Calculated properties

[r2SCAN+rVV10] RuTe2 (Pa-3): total magnetic moment = 0.00 μB/formula unit
[r²SCAN] GdFeNi4 (Cmmm, no. 65): net magnetic moment = 2.73 μB per formula unit
[r²SCAN] PbTi2SnO6 (Pmm2, no. 25): M_tot = 0.00 μB per formula unit
[r2SCAN+rVV10] BiTh2AsN2 (P-4m2, no. 115): total spin moment = 0.00 μB per formula unit
[r2SCAN+rVV10] RbCdAs (P63/mmc, no. 194): M_tot per f.u. = 0.00 μ_B
[r²SCAN] LaRuSi (P4/nmm, no. 129): magnetic moment per formula unit = 0.00 μB
[r²SCAN] Mn4CoTe6 (R-3, no. 148) (remark: another spin order may be lower): net magnetic moment = 19.01 μB/formula unit
[GGA-PBE] MgNi2H3 (I4/mmm, no. 139): net moment per formula unit = 0.00 μB
[r²SCAN] Mn4Ni6CuGe6 (Im-3m, no. 229): magnetic moment per formula unit = 0.00 μB
[r²SCAN] Na2AgPtO4 (P2/m): net moment per formula unit = 0.00 μB
[r²SCAN] LaPtSi2 (Cmcm, no. 63): magnetic moment = 0.00 μB/formula unit
[r²SCAN] Li2ZnSe2 (P2/m): magnetic moment = 0.00 μB/formula unit
[r²SCAN] Zr2Cr3Fe (Amm2, no. 38): total magnetic moment = 1.35 μB per formula unit
[GGA-PBEsol] La3Ni (Pnma, no. 62): net magnetic moment = 0.00 μB per formula unit
[r²SCAN] SrNb2O5 (Pmmm, no. 47): total magnetic moment = 0.00 μB/formula unit
[r2SCAN+D3(BJ)] VSn2TaSe8 (P2/m, no. 10) (remark: another spin order may be lower): magnetic moment = 1.16 μB/formula unit
[r²SCAN] MnSe (P4/nmm, no. 129): magnetic moment = 0.00 μB per formula unit
[r²SCAN] CuCo3Pt2 (P2/m) (remark: another spin order may be lower): magnetic moment = 6.80 μB/formula unit
[r²SCAN] Sc2MgCo5B2 (P4/mbm, no. 127): M_tot = 0.24 μB per formula unit
[r²SCAN] Ca2ZnN (Cmcm, no. 63): total spin moment = 0.00 μB per formula unit
[r²SCAN] Li2Cd2O3 (R-3m, no. 166): M_tot per f.u. = 0.00 μ_B
[r²SCAN] CuInO (Pc, no. 7): magnetic moment per formula unit = 0.00 μB
[GGA-PBEsol] Fe4Ir2GaGe (P-4m2): M_tot = 9.63 μB per formula unit
[r2SCAN+U] CsCoMo2O8 (C2/m, no. 12): net moment per formula unit = 0.00 μB